Simulation summary

Within PBEsol, LaAlSi (P-6m2) is found to have a volume of the unit cell (Z = 1) of 66.77 Å³.
Ti2Al3 (C2/m) was studied in HSE06, where its volume of the unit cell equals 160.7 Å³ and its number of atoms in the cell equals 10.
Within SevenNet-l3i5+D3(BJ) (machine-learned potential), NaScPb2O6 (R3) is found to have a volume of the unit cell (hexagonal axes) of 403.1 Å³ and a number of atoms in the cell of 30.
Within SevenNet-0 (machine-learned potential), Sr2AgCuO4 (P4/mmm) is found to have a volume of the unit cell (8 atoms) of 116.0 Å³.
CsTaCl6 (C2/c) was studied in r2SCAN+rVV10, where its volume of the unit cell (Z = 4) equals 901.1 Å³.
KLiPuO3 (P21/m) was studied in r2SCAN+U, where its volume of the unit cell equals 191.9 Å³ and its number of atoms in the cell equals 12.
Within r2SCAN, ZrGaAl (P4/nmm) is found to have a volume of the unit cell (Z = 2) of 107.0 Å³.
Within r2SCAN+SOC, Y3Zn2Ga (C2/m) is found to have a volume of the unit cell (Z = 2) of 272.4 Å³ and a volume per atom of 22.70 Å³.
Within PET-MAD-S 1.6+D3(BJ) (machine-learned potential), Be3ZnCd2Se3Te3 (P31m) is found to have a volume of the unit cell of 289.7 Å³ and a number of formula units Z of 1.
Hf3Zr3GaSb2 (P-62m) was studied in PET-OMat-S (machine-learned potential), where its volume of the unit cell equals 195.6 Å³, its number of atoms in the cell equals 9 and its volume per atom equals 21.73 Å³.
TiSn2S5Se (Cm) was studied in HSE06+D3, where its volume of the unit cell equals 410.3 Å³ and its number of atoms in the cell equals 18.
BaAl2ZrO6 (P4/mmm) was studied in LAK, where its volume of the unit cell equals 107.0 Å³ and its number of formula units Z equals 1.
Within HSE06+D3(BJ), HfAuCl6 (P-1) is found to have a volume of the unit cell (8 atoms) of 195.9 Å³.
Al3Ru2 (P-3m1) was studied in r2SCAN, where its volume of the unit cell (5 atoms) equals 76.65 Å³ and its volume per atom equals 15.33 Å³.
NbCr2MoN4 (Pmm2) was studied in SevenNet-0 (machine-learned potential), where its volume of the unit cell (8 atoms) equals 77.26 Å³.
La3In2Ge (P-3m1) was studied in PBEsol, where its volume of the unit cell (Z = 1) equals 167.0 Å³.
Within r2SCAN+rVV10, RuPtGa2 (P4/mmm) is found to have a volume of the unit cell (Z = 1) of 55.65 Å³.
Within r2SCAN+rVV10, Ca2SBr2 (P-3m1) is found to have a volume of the unit cell of 140.6 Å³, a number of atoms in the cell of 5 and a volume per atom of 28.11 Å³.
Within PET-OMat-S (machine-learned potential), TaMoCo4 (F-43m) is found to have a volume of the unit cell (Z = 4) of 295.0 Å³ and a volume per atom of 12.29 Å³.
Within r2SCAN, Rh3IrAl4 (P4/mmm) is found to have a volume of the unit cell (Z = 1) of 106.0 Å³.
Mg3Zn2S3Se2 (Cm) was studied in PBEsol, where its volume of the unit cell equals 448.6 Å³ and its number of atoms in the cell equals 20.
CsPmGeBr6 (P312) was studied in r2SCAN+rVV10, where its volume of the unit cell equals 360.8 Å³ and its number of atoms in the cell equals 9.
BiMnSe2 (R-3m) was studied in r2SCAN+rVV10, where its volume of the unit cell (hexagonal axes) equals 297.8 Å³ and its number of formula units Z equals 3.
Zr3(P2S6)2S2 (C2/m) was studied in r2SCAN+rVV10, where its volume of the unit cell equals 1009 Å³, its number of formula units Z equals 2 and its volume per atom equals 24.02 Å³.